First-principles data

## spinel CdFe2O4 [Fd-3m]
r²SCAN results
E_coh: 4.63 eV per atom

## cotunnite-type PbBr2
r²SCAN results
E_coh: 2.88 eV per atom
observed: cohesive energy = 2.4 eV per atom